Computed values

At the r2SCAN, with independent particles level, GdCu2 (space group Imma) shows a film's extinction coefficient k at 365 nm of 2.49 and a film's refractive index n at 365 nm of 1.88.